Simulation summary

DFT (PBEsol) gives HfCr4Al3 (P4/mmm) (remark: another spin order may be lower) a net magnetic moment of 9.72 μB/formula unit.
DFT (r2SCAN) predicts that CuAu2NbS4 (P-42m, tetragonal) has a net magnetic moment of 0.00 μB/formula unit.
DFT (r2SCAN) gives Y2Ni3Ir (R-3m) a net magnetic moment of 0.00 μB/formula unit.
DFT (r2SCAN) predicts that Na4Ce3MnS8 (R-3m) has a net magnetic moment of 7.00 μB/formula unit.
DFT (r2SCAN) predicts that YZn4Ge2 (P63/mmc, hexagonal) has a net magnetic moment of 0.00 μB/formula unit.
DFT (LDA) predicts that Tl2NiBr5 (I4mm, tetragonal) has a net magnetic moment of 1.00 μB/formula unit.
DFT (r2SCAN) gives NaScTiF6 (P-31c) (remark: the magnetic order is undecided) a net magnetic moment of 2.00 μB/formula unit.
DFT (r2SCAN) predicts that RbLiSe (P4/nmm) has a net magnetic moment of 0.00 μB/formula unit.
DFT (r2SCAN) predicts that SrPd9P5 (P63/mmc, hexagonal) has a net magnetic moment of 0.00 μB/formula unit.
r²SCAN+rVV10 predicts that TlGaSb2O8 (Imm2) has a net magnetic moment of 0.00 μB/formula unit.
DFT (PBEsol) gives Fe2Co3Al (P2/m) (remark: another spin order may be lower) a net magnetic moment of 9.44 μB/formula unit.
r²SCAN+rVV10 predicts that Sn2TeSe3 (C2/m, monoclinic) has a net magnetic moment of 0.00 μB/formula unit.
HSEsol gives Sr4BiSe2I (I4/mmm) a net magnetic moment of 0.00 μB/formula unit.
DFT (r2SCAN) predicts that Ca2ScSi2 (P4/mbm, tetragonal) has a net magnetic moment of 0.00 μB/formula unit.
DFT (r2SCAN) gives fcc lutetium(III) hydride a net magnetic moment of 0.00 μB/formula unit.
hybrid DFT (HSE06) gives Ac5Ge8 (C2/c, monoclinic) a net magnetic moment of 0.00 μB/formula unit.
M05-2X gives RbCeTe2 (R-3m, rhombohedral) (remark: other calculations of this phase find no net moment) a net magnetic moment of 1.0 μB/formula unit.
DFT (PBEsol) gives TlBiO2 (I-4m2, tetragonal) a net magnetic moment of 0.00 μB/formula unit.
r²SCAN+rVV10 gives Y3RhC4 (C2/m, monoclinic) a net magnetic moment of 0.00 μB/formula unit.
r²SCAN+U predicts that Ba3MnTa2O9 (barium manganese tantalate) (P-3m1, trigonal) has a net magnetic moment of 0.00 μB/formula unit.
DFT (PBEsol) predicts that rutile vanadium(IV) oxide (P42/mnm, tetragonal) has a net magnetic moment of 0.99 μB/formula unit.
r²SCAN+rVV10 gives MgZrAs2Se6 (R-3m, rhombohedral) a net magnetic moment of 0.00 μB/formula unit.
hybrid DFT (HSE06) predicts that Nd2CuO4-type La2PdO4 has a net magnetic moment of 0.00 μB/formula unit.
DFT (r2SCAN) predicts that TiWC2 (P4/mmm, tetragonal) has a net magnetic moment of 0.00 μB/formula unit.